DFT results

wurtz-stannite AgCd2GaSe4 (Pmn21) | r2SCAN and r2SCAN+rVV10 | max. EO coefficient r_ij 4.03 pm/V | max. electro-optic FOM (n³r) 73.6 pm/V | largest n³r divided by the dielectric constant along the field 7.28 pm/V
Cd2ZnSe3 (Imm2) | r2SCAN and r2SCAN+rVV10 | max. EO coefficient r_ij 4.01 pm/V | max. electro-optic FOM (n³r) 67.0 pm/V | largest n³r divided by the dielectric constant along the field 6.85 pm/V
Ag2CuTaTe4 (P-42m) | r2SCAN and r2SCAN+rVV10 | max. EO coefficient r_ij 0.60 pm/V | max. electro-optic FOM (n³r) 11.4 pm/V | largest n³r divided by the dielectric constant along the field 1.36 pm/V
BaYSi4N7 (P63mc) | DFT-r2SCAN | max. EO coefficient r_ij 1.34 pm/V | max. electro-optic FOM (n³r) 14.4 pm/V | largest n³r divided by the dielectric constant along the field 1.22 pm/V